First-principles data

- Ba2NdSbO6 (R-3), Zr on Nd's site, in the growth that favours it most: r2SCAN with HSE06 band edges (remark: further charges may be stable) formation energy at the VBM for charge state +1 -2.86 eV